Calculations on RhPo3 [Pnma] with r²SCAN+D4 yield a ρλ along the worst axis of 74.2 10⁻¹⁶ Ω m² and a ratio of the largest to the intermediate principal plasma frequency of 1.9.